According to DFT (r2SCAN), Ba3RhO6 (C2/m, No. 12) has a largest spin moment within a sphere of 1.30 μB.
At the rVV10 level, C16H24Cl2N2O4 (P-1) (+2% biaxial strain in the (001) plane, other dimensions held) shows an energy relative to the unstrained cell of 0.767 meV/atom and a mean in-plane stress, positive in tension of 0.649 GPa.